| crystal | symmetry | theory | result |
|---|---|---|---|
| NiPt3Se8 | R-3m | DFT-HSE06 | calculated band gap 0.00 eV |
| Sc2CrC2 | C2/m | DFT-r2SCAN | Sc 3d projected DOS at the Fermi level (states/eV per Sc atom) 0.48; Cr 3d projected DOS at the Fermi level (states/eV per Cr atom) 0.62; C 2p projected DOS at the Fermi level (states/eV per C atom) 0.095 |
| Sb4SiSe7(0001) | P-3m1 | r²SCAN+rVV10 | surface energy per unit area 0.16 J m⁻² |
| BaZr2N3 | P-3m1 | DFT-r2SCAN | atomic volume 14.6 Å³ per atom |